Free carriers (electrons) in calcium lanthanum copper sulfide (CaLa4Cu6S10) in P-1 was studied in HSE06 + SOC, where its peak thermoelectric power factor per relaxation time at 300 K equals 12 ×10¹⁰ W/(m K² s), its peak thermoelectric power factor per relaxation time at 600 K equals 20 ×10¹⁰ W/(m K² s) and its peak thermoelectric power factor per relaxation time at 900 K equals 24 ×10¹⁰ W/(m K² s). Within HSE06 + SOC, AlAs0.5625Sb0.4375/In0.5Ga0.5As on InP(001) is found to have a conduction-band edge of In0.5Ga0.5As above that of AlAs0.5625Sb0.4375 of -0.798 eV, a calculated band gap of AlAs0.5625Sb0.4375 of 1.553 eV and a calculated band gap of In0.5Ga0.5As of 0.652 eV.